Simulation summary

Q: What does r2SCAN+rVV10 give for the lithium protactinium iodide LiPaI₄ (space group C2/m, #12)?
A: The formation energy from the elements is -1.16 eV per atom.

Q: What does r²SCAN give for the manganese nitride MnN (space group Fm3̄m, #225) (no spin)?
A: The formation energy from the elements is 0.16 eV per atom.

Q: What does r2SCAN+rVV10 give for the strontium tantalum fluoride SrTaF₇ (space group P2₁/m, #11) (remark: doubtful: it includes the strain energy of another functional's geometry)?
A: The formation energy from the elements is -3.86 eV per atom.

Q: What does r²SCAN give for CN₄Zr₅ (space group R3̄m, #166)?
A: The formation energy from the elements is -1.77 eV per atom.

Task: estimate the r²SCAN result for the scandium zirconium carbide ScZrC (space group C2/m, #12).
Answer: formation energy from the elements -0.64 eV per atom

Q: What does r2SCAN+rVV10 give for N₂Na₃O₆Sc₃Zr₂ (space group R3̄m, #166)?
A: The formation energy from the elements is -2.81 eV per atom.

Q: What does r2SCAN+U give for Cd₂NiO₆Te (space group P2₁/c, #14)?
A: The formation energy from the elements is -1.35 eV per atom.

Q: What does HSE06 give for MgAgF4 (space group P21/c)?
A: The formation energy from the elements is -2.30 eV per atom.

Task: estimate the r2SCAN+rVV10 result for Pd3Te4 (space group R-3m).
Answer: formation energy from the elements -0.33 eV per atom

Q: What does MACE-MPA-0 (machine-learned potential) give for NiCuSn₄ intermetallic (space group P4/mmm, #123)?
A: The formation energy from the elements is -0.06 eV per atom.

Q: What does HSE06 give for the titanium tantalum indium carbide Ti₃TaIn₂C₂ (space group P3m1, #156) (remark: doubtful: it includes the strain energy of another functional's geometry)?
A: The formation energy from the elements is -0.77 eV per atom.

Measurements on GaAsO4 (P3121) find a formation enthalpy of -240.6 kcal/mol, or -1.739 eV/atom (298 K).
Task: estimate the HSE06+D3 result for α-quartz-type GaAsO4 (space group P3121).
Answer: formation energy from the elements -1.59 eV per atom

Q: What does r²SCAN give for the manganese chromium phosphide MnCrP₂ (space group P6₃/mmc, #194) (remark: doubtful)?
A: The formation energy from the elements is -0.44 eV per atom.

Q: What does AM05 give for Ge₂SSe (space group R3̄m, #166)?
A: The formation energy from the elements is -0.26 eV per atom.

Task: estimate the PET-OMAD-S (machine-learned potential) result for CsGeSbI6 (space group P312).
Answer: formation energy from the elements -0.76 eV per atom

When CW (α, P-6m2) is measured, the formation enthalpy is -9.67 kcal/mol (298.15 K).
Task: estimate the LDA result for cubic CW.
Answer: formation energy from the elements 0.18 eV per atom

Q: What does optB88-vdW give for the rubidium copper zirconium sulfide RbCuZrS₃ (space group Cmcm, #63)?
A: The formation energy from the elements is -1.41 eV per atom.

Task: estimate the r²SCAN result for Nb12O29(SeO4) (space group C2).
Answer: formation energy from the elements -2.70 eV per atom

Q: What does PBEsol give for TaMoCo₈Al₂ intermetallic (space group P3m1, #156)?
A: The formation energy from the elements is -0.19 eV per atom.

Q: What does r2SCAN+U+rVV10 give for Rb3LiV2Cl9 (space group C2/m)?
A: The formation energy from the elements is -1.93 eV per atom.

Q: What does r2SCAN+rVV10 give for C₂H₅AgN₂O₅ (space group P2₁/c, #14)?
A: The formation energy from the elements is -0.55 eV per atom.

Task: estimate the r2SCAN+D3(BJ) result for CSe₂ (space group P4₂/mnm, #136).
Answer: formation energy from the elements 0.68 eV per atom

Q: What does r2SCAN+rVV10 give for Ru2O2IBr3 (space group P1)?
A: The formation energy from the elements is -0.80 eV per atom.

Q: What does r2SCAN+D3(BJ)+SOC give for Ge₃La₄Se₃Y₂ (space group Cm, #8) (remark: doubtful: it includes the strain energy of another functional's geometry)?
A: The formation energy from the elements is -1.67 eV per atom.

Task: estimate the r²SCAN result for Nb6O (space group Fddd).
Answer: formation energy from the elements -0.62 eV per atom

Q: What does PBEsol give for W4Ni3 (space group P6/mmm)?
A: The formation energy from the elements is 0.04 eV per atom.

Q: What does HSE06 give for MgY2Cu (space group P4mm) (remark: doubtful: it includes the strain energy of another functional's geometry)?
A: The formation energy from the elements is -0.05 eV per atom.

Task: estimate the r2SCAN+rVV10 result for Rb4Ce3CrS8 (space group R-3m).
Answer: formation energy from the elements -1.83 eV per atom

Task: estimate the vdW-DF-C09 result for cubic Laves phase Cr₂Ti (remark: doubtful: it includes the strain energy of another functional's geometry).
Answer: formation energy from the elements -0.11 eV per atom

Q: What does r²SCAN give for Y₅ZnAl₄ intermetallic (space group P4/mmm, #123)?
A: The formation energy from the elements is -0.43 eV per atom.

Q: What does r2SCAN+rVV10 give for Rb₈SSb₂ (space group Immm, #71)?
A: The formation energy from the elements is -0.69 eV per atom.

Task: estimate the LDA result for CaLa2Cu (space group P4mm) (remark: doubtful: it includes the strain energy of another functional's geometry).
Answer: formation energy from the elements 0.03 eV per atom